Simulation summary

According to vdW-DF3-opt2, LaZrNi4Ga2 [P-6m2] has a unit cell volume (8 atoms) of 128.1 Å³ and a volume per atom of 16.01 Å³.